Simulation summary

Task: estimate the SCAN+rVV10 result for nickel germanide [C2/m].
Answer: volume of the conventional unit cell (8 atoms) 105.3 Å³